rhombohedral ZrVC2 [R-3m] was studied in GGA-PBE, where its unit cell volume (hexagonal axes) equals 131.2 Å³ and its number of formula units Z equals 3.
Within r²SCAN, Zr6Ni16Si7 [Fm-3m] is found to have a unit-cell volume (Z = 4) of 1477 Å³.